DFT results

PET-MAD-S 1.6+D3(BJ) (machine-learned potential) gives CuLaMgP2 (P3m1, No. 156) a unit cell volume of 101.3 Å³, a number of atoms in the cell of 5 and a volume per atom of 20.25 Å³.
MACE-MPA-0 (machine-learned potential) gives Fe7RhSi4V4 (P-43m, No. 215) a unit cell volume (Z = 1) of 179.6 Å³.
r2SCAN+rVV10 gives C10H4N2S4 (P21/c, No. 14) a unit cell volume (40 atoms) of 538.8 Å³.
DFT (r2SCAN) predicts that orthorhombic AsH2KO4 has a unit cell volume (64 atoms) of 835.2 Å³.
DFT (r2SCAN) gives CuIn4P4Se (R3m, No. 160) a unit cell volume (hexagonal axes) of 739.5 Å³ and a number of atoms in the cell of 30.
PBE+D3(BJ) gives GeSSe (P2/m, No. 10) a unit cell volume of 125.2 Å³ and a number of formula units Z of 2.
DFT-PBE predicts that rock-salt LaS (Fm-3m) has a unit cell volume of 203.0 Å³ and a number of atoms in the cell of 8.
DFT (LDA) predicts that TaW3 (P4/mmm) has a unit cell volume (Z = 1) of 62.88 Å³.
DFT-PBEsol gives Si2Y (I4/mmm, No. 139) a unit cell volume of 125.0 Å³ and a number of atoms in the cell of 6.
r2SCAN+rVV10 gives Rb3N2F9 (P321) a unit cell volume (14 atoms) of 286.7 Å³ and a volume per atom of 20.48 Å³.
HSEsol gives filled skutterudite LaP12Ru4 a unit cell volume (34 atoms) of 509.7 Å³.
PET-OMAD-S (machine-learned potential) predicts that zincblende SZn (F-43m, No. 216) has a unit cell volume of 153.8 Å³ and a number of formula units Z of 4.
SevenNet-0 (machine-learned potential) gives Ge2NiPt (P21/m, No. 11) a unit cell volume (8 atoms) of 121.4 Å³.
DFT (r2SCAN) gives S6SnTa3 (P63/mcm, No. 193) a unit cell volume of 423.6 Å³ and a number of atoms in the cell of 20.
SevenNet-l3i5+D3(BJ) (machine-learned potential) gives Cd3S2Te (I-4m2) a unit cell volume of 337.5 Å³ and a number of atoms in the cell of 12.
r2SCAN+D4 predicts that MgSe4SnSr (Fdd2, No. 43) has a unit cell volume of 6449 Å³ and a number of formula units Z of 32.
MACE-MPA-0 (machine-learned potential) gives F6PbZn (R-3, No. 148) a unit cell volume (hexagonal axes, 24 atoms) of 298.9 Å³.
DFT (r2SCAN) predicts that Hf2S2Ti3 (C2/m, No. 12) has a unit cell volume (14 atoms) of 231.4 Å³.
DFT-PBE predicts that Al2AsGaSb2 (P3m1, No. 156) has a unit cell volume of 167.1 Å³, a number of formula units Z of 1 and a volume per atom of 27.85 Å³.
DFT-PBE gives FeCoB2 (Pmn21) a unit cell volume of 63.38 Å³ and a number of atoms in the cell of 8.
DFT-PBEsol predicts that CCuPS (R3m, No. 160) has a unit cell volume (hexagonal axes) of 230.2 Å³ and a number of formula units Z of 3.
r2SCAN+U predicts that CaCuO8P2Sr (Cm, No. 8) has a unit cell volume of 352.3 Å³ and a number of atoms in the cell of 26.
DFT (r2SCAN) gives ScAgTe2 (P3m1) a unit cell volume (4 atoms) of 117.1 Å³ and a volume per atom of 29.26 Å³.
MACE-MPA-0 (machine-learned potential) gives Ag2YTe2F (Cmmm) a unit cell volume (Z = 2) of 330.8 Å³ and a volume per atom of 27.57 Å³.